C4H10O3S (P21/c) by r2SCAN+rVV10 shifted to the HSE06 gap → static refractive index n(0) 1.62, high-frequency dielectric constant 2.63, refractive index at a wavelength of 589 nm 1.64, birefringence Δn at long wavelengths 0.051, birefringence at a wavelength of 589 nm 0.054, V-number 58
Al11O15N (P1) by r2SCAN shifted to the HSE06 gap → static refractive index n(0) 1.72, high-frequency dielectric constant 2.94, refractive index at a wavelength of 589 nm 1.73, birefringence Δn at long wavelengths 0.013, birefringence at a wavelength of 589 nm 0.013, V-number 76
Zn4In2O7 (P63/mmc) by r2SCAN shifted to the HSE06 gap → static refractive index n(0) 1.98, high-frequency dielectric constant 3.92, refractive index at a wavelength of 589 nm 2.11, birefringence Δn at long wavelengths 0.021, birefringence at a wavelength of 589 nm 0.027, direct optical absorption onset E_onset at 1 μm⁻¹ 2.33 eV
inverse spinel MgIn2O4 (P4122) by r2SCAN shifted to the HSE06 gap → static refractive index n(0) 1.92, high-frequency dielectric constant 3.70, refractive index at a wavelength of 589 nm 1.98, birefringence Δn at long wavelengths 0.002, birefringence at a wavelength of 589 nm 0.002, V-number 19
ordered K0.5Li0.5YO2 (Cmcm) by r2SCAN shifted to the HSE06 gap → static refractive index n(0) 1.82, high-frequency dielectric constant 3.30, refractive index at a wavelength of 589 nm 1.84, birefringence Δn at long wavelengths 0.029, birefringence at a wavelength of 589 nm 0.031, V-number 44
BaPaTaS6 (P-31c) by r2SCAN+rVV10 shifted to the HSE06 gap → static refractive index n(0) 2.58, high-frequency dielectric constant 6.66, refractive index at a wavelength of 589 nm 2.93, birefringence Δn at long wavelengths 0.191, birefringence at a wavelength of 589 nm 0.296, direct optical absorption onset E_onset at 1 μm⁻¹ 2.51 eV
VO2 (Pnma) by r2SCAN+U shifted to the HSE06 gap → static refractive index n(0) 2.39, high-frequency dielectric constant 5.73, refractive index at a wavelength of 589 nm 2.56, birefringence Δn at long wavelengths 0.170, birefringence at a wavelength of 589 nm 0.203, direct optical absorption onset E_onset at 1 μm⁻¹ 2.58 eV [measured: VO2 (P21/c): refractive index = 2.76 (at 3400 nm), electronic permittivity = 9.7]
Li4TiTcO6 (C2) by r2SCAN shifted to the HSE06 gap → static refractive index n(0) 2.11, high-frequency dielectric constant 4.46, refractive index at a wavelength of 589 nm 2.18, birefringence Δn at long wavelengths 0.146, birefringence at a wavelength of 589 nm 0.168, V-number 20
Rb2SnAs2S6 (P-3) by r2SCAN+rVV10 shifted to the HSE06 gap → static refractive index n(0) 2.41, high-frequency dielectric constant 5.82, refractive index at a wavelength of 589 nm 2.60, birefringence Δn at long wavelengths 0.345, birefringence at a wavelength of 589 nm 0.476, direct optical absorption onset E_onset at 1 μm⁻¹ 1.81 eV
K3CdMn2F9 (P-3m1) by r2SCAN+U shifted to the HSE06 gap → static refractive index n(0) 1.48, high-frequency dielectric constant 2.18, refractive index at a wavelength of 589 nm 1.49, birefringence Δn at long wavelengths 0.000, birefringence at a wavelength of 589 nm 0.000, V-number 60
LiSbOS (Pca21) by r2SCAN+rVV10 shifted to the HSE06 gap → static refractive index n(0) 2.59, high-frequency dielectric constant 6.71, refractive index at a wavelength of 589 nm 2.95, birefringence Δn at long wavelengths 0.923, birefringence at a wavelength of 589 nm 1.404, direct optical absorption onset E_onset at 1 μm⁻¹ 2.54 eV
WBrCl3 (P-1) by r2SCAN+U+rVV10 shifted to the HSE06 gap → static refractive index n(0) 2.21, high-frequency dielectric constant 4.87, refractive index at a wavelength of 589 nm 2.45, birefringence Δn at long wavelengths 0.305, birefringence at a wavelength of 589 nm 0.604, direct optical absorption onset E_onset at 1 μm⁻¹ 2.26 eV